Calculated properties

At the r²SCAN level, Ga₂Zn₂Au₂Ca (space group R-3m) shows a unit cell volume (hexagonal axes) of 403.8 Å³ and a number of formula units Z of 3. At the PET-MAD-S 1.6 (machine-learned potential) level, GaIn₂P₃ (space group Imm2) shows a cell volume (12 atoms) of 285.3 Å³. At the GGA-PBEsol level, GaTi₄Si (space group I422) shows a cell volume (Z = 2) of 187.2 Å³. At the r²SCAN level, Rh₅Co₃ (space group P6₃/mmc) shows a volume of the conventional unit cell of 204.6 Å³ and a number of atoms in the cell of 16. According to GGA-PBEsol, AlTlPAs (space group I4₁md) has a unit-cell volume of 324.8 Å³ and a number of formula units Z of 4. At the r²SCAN level, Pt₂NiBa₂ (space group P-3m1) shows a volume of the unit cell (5 atoms) of 160.6 Å³. At the PET-OMat-S (machine-learned potential) level, Pd7AuAl8 (space group Cm) shows a unit cell volume (32 atoms) of 508.4 Å³. At the r²SCAN+D3(BJ) level, Cu₂TeBr₆ (space group R-3) shows a unit-cell volume (hexagonal axes, Z = 3) of 755.5 Å³ and a volume per atom of 27.98 Å³. At the PET-MAD-S 1.6 (machine-learned potential) level, Ge₃Si₃N₈ (space group R3) shows a cell volume (hexagonal axes) of 435.0 Å³, a number of formula units Z of 3 and a volume per atom of 10.36 Å³. According to r²SCAN+U, VLiHP₃O₁₀ (space group P2/c) has a unit cell volume (Z = 2) of 428.2 Å³. At the MACE-MPA-0 (machine-learned potential) level, TaNbSe5 (space group Cm) shows a unit cell volume (14 atoms) of 476.6 Å³. According to PET-OMat-S (machine-learned potential), CuWTa₂ (space group P4/mmm) has a unit cell volume of 64.81 Å³ and a number of atoms in the cell of 4. At the optB88-vdW level, rock-salt niobium carbide (space group Fm-3m) shows a unit-cell volume of 90.64 Å³ and a number of atoms in the cell of 8. At the r²SCAN level, HgMgH₃F (space group Amm2) shows a volume of the conventional unit cell (Z = 2) of 143.8 Å³ and a volume per atom of 11.99 Å³. At the BEEF-vdW level, In₄CuCo₂Ti₄ (space group P2/m) shows a cell volume V of 194.1 Å³, a number of formula units Z of 1 and a volume per atom of 17.65 Å³. According to HSE, Ni₂Nb₅MnTa₄ (space group C2/m) has a unit cell volume of 391.7 Å³, a number of atoms in the cell of 24 and a volume per atom of 16.32 Å³.